First-principles data

When C12H12I3N2Sb (space group P-1, no. 2) is calculated with r2SCAN+rVV10, the rate of change of the band gap with pressure is -238 meV/GPa, the computed volume deformation potential of the band gap aV is 2.00 eV, the computed derivative of the smallest direct gap with respect to ln V is 2.00 eV and the bulk modulus (K) is 8.4 GPa.